Within PET-OMat-S+D3(BJ) (machine-learned potential), AgZn2AlSe4 (Pm) is found to have a unit cell volume of 189.3 Å³, a number of formula units Z of 1 and a volume per atom of 23.66 Å³.
tetragonal silver bismuth telluride Ag3BiTe4 (I-42m) was studied in DFT-PBEsol, where its volume of the conventional unit cell (Z = 2) equals 523.0 Å³ and its volume per atom equals 32.69 Å³.
Within DFT-PBEsol, tetragonal intermetallic Ti5Cu3 (P4/mmm) is found to have a unit-cell volume of 116.8 Å³, a number of atoms in the cell of 8 and a volume per atom of 14.60 Å³.
Ni2MnGa (Fm-3m) was studied in DFT-PBEsol, where its unit cell volume (16 atoms) equals 186.6 Å³.
CsKSeF6 (P312) was studied in DFT-PBEsol, where its cell volume (9 atoms) equals 199.7 Å³.
Within DFT-r2SCAN, orthorhombic Se4SiSrZn (Ama2) is found to have a unit-cell volume (Z = 4) of 744.2 Å³ and a volume per atom of 26.58 Å³.
Within optB88-vdW, trigonal Hf3Se4Te2 (P3m1) is found to have a unit cell volume (9 atoms) of 247.4 Å³.
Within r²SCAN+rVV10, tetragonal titanium platinum phosphide TiPt5P (P4/mmm) is found to have a conventional cell volume of 105.9 Å³, a number of atoms in the cell of 7 and a volume per atom of 15.13 Å³.